Task: estimate the DFT-r2SCAN result for Hf3AuGa3 (C2/m).
Answer: mean atomic volume 18.3 A^3/atom

Q: What does r2SCAN+D4 give for Ga2(SO4)(TeO3)(OH)2 (P2_1/m)?
A: The magnetic moment per atom is 0.00 μB/atom.

Task: estimate the DFT-r2SCAN result for ordered Ba0.5Sr0.5NbO3 (P4/mmm).
Answer: reflectivity at 450 nm 6 %, reflectivity at 550 nm 5 %, reflectivity at 633 nm 79 % and reflectivity at 650 nm 82 %

Q: What does DFT-r2SCAN give for the (110) surface of Ba3Zn6Si4TeO20 (C2/m) (ending in O over Zn (out of ZnO) and O, from the bulk band edges)?
A: The surface ionization potential is 6.61 eV.

Q: What does TM give for C15 ZrCo2 (Fd-3m) (+0.8% uniaxial strain along [001])?
A: The density of electronic states g(E) within roughly 0.2 eV on either side of the Fermi level is 1.264 states/eV per atom, the energy difference ΔE with respect to the unstrained lattice is 0.585 meV atom⁻¹ and the stress along the uniaxial loading direction (positive for tension) is 1.746 GPa.

Q: What does PET-OMat-S (machine-learned potential) give for AgAlTe2 (P-4m2)?
A: The frequency of the lowest Γ-point optical mode (negative values denote imaginary frequencies) is 41.87 cm⁻¹.

Q: What does r2SCAN+rVV10 give for TlYI4 (C2/m)?
A: The main component Vzz of the EFG tensor at Tl is -7.42 ×10²¹ V/m², the electric field gradient asymmetry η at the thallium nucleus is 0.88, the main component Vzz of the EFG tensor at Y is -5.40 ×10²¹ V/m² and the electric field gradient asymmetry η at the yttrium nucleus is 0.24.

Task: estimate the DFT-r2SCAN result for the (10-10) YCuZn surface (P-62m) (d_slab = 18.3 Å).
Answer: mean NN distance 2.684 angstrom, film thickness (nucleus to nucleus) 17.08 angstrom and shortest interatomic distance 2.557 angstrom

Q: What does DFT-r2SCAN give for ScGaAl2O6 (C2/c) (at T = 300 K)?
A: The third-order force as a percentage of the second-order force for classical thermal displacements is 14, the four-phonon share of heat-carrying phonon scattering in per cent is 7 and the coherence contribution to lattice thermal conductivity in percent is 6.

Q: What does DFT-r2SCAN give for the (150) La2SnO surface (Cmcm)?
A: The surface energy γ is 0.77 J m-2.

Q: What does DFT-HSE06 give for LiNiP (Pnma)?
A: The calculated electronic band gap is 0.00 eV.

Q: What does DFT-r2SCAN give for Zr2Ag3Au2 (Cmmm)?
A: The density of states at the Fermi energy including spin-orbit interaction is 0.61 per eV per atom.

Q: What does DFT-r2SCAN give for Ti3SnN2 (P6_3/mmc)?
A: The shear modulus G is 101 GPa and the Young's modulus (Y) is 257 GPa.

Q: What does DFT-HSE06 give for Ag2CdBr5 (Cmcm)?
A: The calculated electronic band gap is 0.00 eV.

Task: estimate the TM result for ordered PbS0.8Se0.2 (I4/mmm) (remark: doubtful: it includes the strain energy of another functional's geometry).
Answer: E_form -0.59 eV/atom

Task: estimate the DFT-r2SCAN result for Sr2NiAuN (P4/mmm).
Answer: density of states at the Fermi energy including spin-orbit interaction 0.46 per eV per atom

Task: estimate the r2SCAN and r2SCAN+rVV10 result for CsCu2I3 (Cmcm) (remark: has imaginary modes).
Answer: clamped-ion dielectric permittivity ε(∞) 4.20, refractive index n 2.05, birefringence Δn 0.078, normal-incidence reflectance below the band gap 0.118, electronic dipole polarizability 25.0 Å³ per formula unit and frequency of the highest polar LO mode 158 cm⁻¹

Task: estimate the HSE06+BSE result for Ba2CaB6O12 (R-3).
Answer: EB of the lowest-lying direct exciton 1.063 eV, R(589 nm) 7.101 % and index of refraction n for 589 nm light 1.726

Task: estimate the DFT-r2SCAN result for SnGe8Pb3 (Pmm2) (at 0.5 GPa).
Answer: mean atomic volume 27.9 A^3/atom

Task: estimate the DFT-HSE06 result for holes in KPrTe2 (R-3m).
Answer: (PF/τ)_max (300 K) 8.3 ×10¹⁰ W/(m K² s), (PF/τ)_max (600 K) 21 ×10¹⁰ W/(m K² s) and (PF/τ)_max (900 K) 37 ×10¹⁰ W/(m K² s)

Q: What does r2SCAN+rVV10 give for the (100) surface of lecontite (NH4NaSO4·2H2O) (terminated by O (out of NaO), with half a plane of H, Na (out of NaO), O, NH3SO, H2O3, 2 H, 2 H, H2O3, NH3SO, O, NaO, 2 H, NaO and O beneath, from the bulk band edges)?
A: The E_vac − E_CBM is 1.16 eV.

Task: estimate the DFT-r2SCAN result for La2Ru3RhSi4 (P-4m2) (remark: metallic, and in good metals electrons carry most of the heat).
Answer: electron thermal conductivity ke at 300 K (WF law) 32 W/(m·K), K/G 1.53, longitudinal wave speed cL 5.66 km s⁻¹, transverse sound velocity 3.35 km s⁻¹, average elastic wave velocity vm 3.71 km s⁻¹, Debye temperature 423 K and glass limit of κ_lat 1.0 W/(m·K)

Task: estimate the r2SCAN+U result for MgMnF4 (P2_1/c).
Answer: energy above hull (E_hull) 7 meV atom⁻¹ and ρ 3.59 g cm⁻³

Q: What does DFT-r2SCAN give for NbNiPt5 (P4/mmm)?
A: The average Nb Bader charge is 1.77 e, the average Ni Bader charge is 0.40 e and the average Pt Bader charge is -0.44 e.

Task: estimate the r2SCAN+rVV10 shifted to the HSE06 gap result for Rb2OsOCl5 (I4mm).
Answer: calculated E_onset − Eg 1.14 eV, direct optical absorption onset E_onset at 10 μm⁻¹ 2.86 eV, direct-transition absorption coefficient α(589 nm) 0.75 per μm and ideal solar conversion efficiency of a 0.5 micron thick PV cell without phonon-assisted absorption 8.0 %

Task: estimate the DFT-r2SCAN result for LiTlCdO3 (P2_1/m).
Answer: calculated direct band gap 0.67 eV and calculated band gap including spin-orbit coupling 0.66 eV

Q: What does DFT-r2SCAN give for La2Pd2Ge (Immm)?
A: The absorption cross section per particle volume (C_abs/V) for a small sphere immersed in water, 400 to 700 nm is 16 μm²/μm³ and the absorption cross section per particle volume (C_abs/V) for a small sphere immersed in water, 700 to 1350 nm is 4.9 μm²/μm³.

Task: estimate the r2SCAN+rVV10 result for glassy Zn0.8Mg0.11Ga0.09O1.045 (remark: a learned potential made the glass).
Answer: electronic dielectric constant 3.98 and static dielectric constant ε0 11.5

Task: estimate the HSE06 + SOC result for SrInAlTe4 (P4/nbm).
Answer: Seebeck tensor component Saa at 900 K without doping -409 μV K⁻¹ and thermoelectric power of the undoped crystal parallel to the c axis at 900 K -513 μV K⁻¹

Task: estimate the DFT-r2SCAN result for MnGeO (P1).
Answer: ρλ product along the least favorable axis 186 ×10⁻¹⁶ Ω m²

Task: estimate the DFT-r2SCAN result for Y2Au3Ga2 (C2/m).
Answer: elastic stiffness constant C11 120 GPa, elastic stiffness constant C12 93.7 GPa, elastic stiffness constant C13 60.6 GPa, elastic stiffness constant C22 143 GPa, elastic stiffness constant C23 90.7 GPa and elastic stiffness constant C33 195 GPa

Q: What does r2SCAN+rVV10 give for the GeO2(101) (P4_2/mnm)/PbI2(0001) (P6_3mc) [4H polytype] interface?
A: The interfacial work of separation is 0.186 J m-2, the shortest interatomic distance across the interface is 3.37 angstrom and the interface dipole is 0.0484 eV.